BiCu3SnS4 (Pm) was studied in r2SCAN+rVV10, where its cell volume V (Z = 8) equals 1491 Å³ and its volume per atom equals 20.71 Å³. trigonal Ti3NO2 (P-3m1, #164) was studied in r2SCAN+rVV10, where its cell volume equals 57.92 Å³ and its number of atoms in the cell equals 6. Within r2SCAN+rVV10, trigonal AgSb4Se7 (P-3m1, #164) is found to have a volume of the unit cell of 309.7 Å³ and a number of formula units Z of 1. Within MACE-MPA-0 (machine-learned potential), InGa3N4 (Cm) is found to have a conventional cell volume of 202.2 Å³ and a number of formula units Z of 2. tetragonal CrFeB2 (I4_1md, #109) was studied in PBE, where its unit cell volume equals 131.8 Å³, its number of atoms in the cell equals 16 and its volume per atom equals 8.239 Å³. orthorhombic Tl3CoCl6 (Cmc2_1, #36) was studied in r2SCAN+U+rVV10, where its volume of the unit cell equals 1179 Å³, its number of formula units Z equals 4 and its volume per atom equals 29.48 Å³. Within r2SCAN, cubic VFe2Co (F-43m, #216) is found to have a volume of the unit cell of 188.5 Å³ and a number of atoms in the cell of 16. Within PBEsol, PbSi3Ge4 (R3m) is found to have a cell volume (hexagonal axes) of 563.7 Å³, a number of formula units Z of 3 and a volume per atom of 23.49 Å³. Within r2SCAN, monoclinic In7Si (P2_1/m, #11) is found to have a volume of the unit cell of 2051 Å³, a number of atoms in the cell of 80 and a volume per atom of 25.64 Å³. Within MACE-MPA-0 (machine-learned potential), ilmenite sodium antimonate (R-3, #148) is found to have a unit cell volume (hexagonal axes) of 400.8 Å³, a number of formula units Z of 6 and a volume per atom of 13.36 Å³. trigonal ZrCo2Sb2 (P-3m1, #164) was studied in r2SCAN, where its unit-cell volume (5 atoms) equals 91.10 Å³. Within r2SCAN, La2Co6Al27 (R-3m) is found to have a volume of the unit cell (hexagonal axes, 105 atoms) of 1835 Å³. monoclinic LaGeSe3 (P2_1/c, #14) was studied in r2SCAN+rVV10, where its cell volume equals 531.2 Å³, its number of formula units Z equals 4 and its volume per atom equals 26.56 Å³. orthorhombic CdZn4Se4Te (Imm2, #44) was studied in PET-MAD-S 1.6 (machine-learned potential), where its unit-cell volume (20 atoms) equals 499.2 Å³. tetragonal CdSnO2 (P4mm, #99) was studied in r2SCAN+rVV10, where its unit-cell volume equals 66.40 Å³ and its number of formula units Z equals 1. PtSnMoS6 (P3m1) was studied in rev-vdW-DF2, where its unit cell volume equals 178.2 Å³, its number of formula units Z equals 1 and its volume per atom equals 19.80 Å³. Within r2SCAN+rVV10, cubic Fe7Co (Im-3m, #229) is found to have a unit cell volume of 183.4 Å³, a number of formula units Z of 2 and a volume per atom of 11.46 Å³. Within PBE+D3(BJ), trigonal BiAsS2 (P3m1, #156) is found to have a volume of the unit cell (Z = 3) of 279.6 Å³. trigonal Al2HfSiSe4 (P-3m1, #164) was studied in HSE06, where its unit cell volume (Z = 2) equals 435.5 Å³. Within CHGNet 0.3.0 (machine-learned potential), γ-titanium aluminide (P4/mmm, #123) is found to have a volume of the unit cell (Z = 1) of 32.60 Å³ and a volume per atom of 16.30 Å³. Within r2SCAN+D4, tetragonal SbI2 (P4/nbm, #125) is found to have a unit cell volume of 492.1 Å³ and a number of atoms in the cell of 12. rhombohedral GaGe2Sb (R3m, #160) was studied in r2SCAN, where its unit-cell volume (hexagonal axes) equals 311.2 Å³ and its number of formula units Z equals 3. HfCu3 (Fm-3m) was studied in r2SCAN, where its unit cell volume equals 222.2 Å³, its number of atoms in the cell equals 16 and its volume per atom equals 13.89 Å³. Within r2SCAN, hexagonal CaCu4Zn (P-6m2, #187) is found to have a volume of the unit cell (Z = 1) of 91.02 Å³. Cd2TiSnO6 (R3) was studied in SevenNet-l3i5 (machine-learned potential), where its volume of the unit cell (hexagonal axes) equals 389.1 Å³, its number of formula units Z equals 3 and its volume per atom equals 12.97 Å³. Within r2SCAN, orthorhombic ScGa2 (Cmmm, #65) is found to have a volume of the conventional unit cell (Z = 4) of 211.9 Å³. Within r2SCAN+rVV10, orthorhombic Ga4NP3 (Amm2, #38) is found to have a unit cell volume (16 atoms) of 283.3 Å³ and a volume per atom of 17.71 Å³. orthorhombic MnAu2Sn6 (Immm, #71) was studied in r2SCAN, where its volume of the unit cell equals 442.3 Å³ and its number of atoms in the cell equals 18. Within PBE, Pt2Mo-type VNi2 (Immm) is found to have a volume of the unit cell of 68.78 Å³, a number of atoms in the cell of 6 and a volume per atom of 11.46 Å³. orthorhombic CdMg3Te4 (Pmm2, #25) was studied in PBEsol, where its unit cell volume equals 268.5 Å³, its number of formula units Z equals 1 and its volume per atom equals 33.56 Å³. Within HSE06, tetragonal AgCo2BO4 (I-42m, #121) (remark: not the ground state) is found to have a cell volume V of 167.1 Å³, a number of atoms in the cell of 16 and a volume per atom of 10.44 Å³. Within SevenNet-0 (machine-learned potential), CdPtF6 (R-3m) is found to have a cell volume (hexagonal axes) of 410.5 Å³ and a number of formula units Z of 3.